Computed values

| Compound | Space group | Theory | Result |
|---|---|---|---|
| Be3Cd3S5Te | P3m1 | PET-OMat-S (machine-learned potential) | unit-cell volume (12 atoms) 255.2 Å³; volume per atom 21.26 Å³ |
| GeBi2Ga2Te7 | P-3m1 | rVV10 | volume of the unit cell 380.3 Å³; number of atoms in the cell 12 |
| Sn2ZrS5Se | P3m1 | PBE+D3(BJ) | volume of the unit cell (9 atoms) 204.0 Å³ |
| ZnPt2Mn | R-3m | MACE-MPA-0 (machine-learned potential) | unit-cell volume (hexagonal axes) 177.5 Å³; number of atoms in the cell 12 |
| AlAgYLa | P4mm | PBEsol | unit-cell volume (4 atoms) 98.26 Å³ |
| CoNb7 | Im-3m | r2SCAN+rVV10 | cell volume V 271.2 Å³; number of formula units Z 2 |
| Tl2CuCoO4 | Fddd | r2SCAN+U+rVV10 | volume of the conventional unit cell (Z = 8) 1229 Å³ |
| B3GaN4 | P3m1 | N12 | volume of the unit cell (8 atoms) 55.78 Å³ |
| CdKSbBrF5 | P1 | HSE06 | unit cell volume (9 atoms) 209.3 Å³; volume per atom 23.26 Å³ |
| diamond cubic Sn | - | PET-OMAD-S (machine-learned potential) | unit cell volume (8 atoms) 278.3 Å³ |
| SnTiS2Te2 | P3m1 | PBE+D3(BJ) | unit-cell volume (Z = 1) 145.3 Å³ |
| Ti3Y2O9 | Pnma | r2SCAN+rVV10 | volume of the conventional unit cell 651.3 Å³; number of atoms in the cell 56 |
| Ga3InP2As2 | Amm2 | r2SCAN | unit cell volume (16 atoms) 365.5 Å³ |
| Sr3Nb2TiO9 | P-3m1 | HSE06 | unit cell volume (Z = 1) 189.2 Å³ |
| SnAu2Sc | P4/mmm | PBEsol | cell volume V (Z = 1) 76.29 Å³ |
| Sn4P3 | R-3m | LDA | volume of the unit cell (hexagonal axes) 463.4 Å³; number of atoms in the cell 21; volume per atom 22.07 Å³ |